CaOF (C2/m), +2.4% biaxial strain in the (001) plane; DFT-HSE06; longest distance from Ca to its first shell of neighbours 2.470 Å; strain normal to the (001) plane -2.263 %
monoclinic ordered Ba₀.₅Ca₀.₅N₂ (#5), (001) biaxial strain, ε = -1%; DFT-r2SCAN; longest distance from Ca to its first shell of neighbours 2.832 Å; strain normal to the (001) plane 0.950 %